First-principles data

| crystal | symmetry | theory | ρ [g cm⁻³] | E_compound − E_competing phases [meV per atom] | atomisation energy per atom [eV per atom] | N(EF) [per eV per atom] |
|---|---|---|---|---|---|---|
| SrCu₂Sb₂ | P4/nmm | PBE | 6.63 | -11 | 3.25 | 0.33 |